Simulation summary

Calculations on MgGe2 (I4/mmm) with r2SCAN yield a cell volume (Z = 2) of 113.9 Å³.
Calculations on La4RhZn (F-43m, #216) with r2SCAN yield a cell volume of 2792 Å³, a number of atoms in the cell of 96 and a volume per atom of 29.08 Å³.
Calculations on InSn3 (P-4m2, #115) with PBEsol yield a cell volume of 108.5 Å³ and a number of formula units Z of 1.
Calculations on CaPbSe2 (P4/mmm, #123) with vdW-DF-cx yield a cell volume (Z = 1) of 111.6 Å³ and a volume per atom of 27.89 Å³.
With r2SCAN, we obtain for ScInAl2O6 (Cm, #8) a cell volume of 212.6 Å³ and a number of atoms in the cell of 20.
Calculations on Pb3Te2I2 (R-3m, #166) with r2SCAN+rVV10 yield a cell volume (hexagonal axes, 21 atoms) of 790.9 Å³.
Calculations on ThCr2Si2-type BaRu2As2 with PBEsol yield a cell volume (10 atoms) of 207.1 Å³.
Calculations on AuSb (Fm-3m) with PET-OMAD-S (machine-learned potential) yield a cell volume of 180.7 Å³ and a number of formula units Z of 4.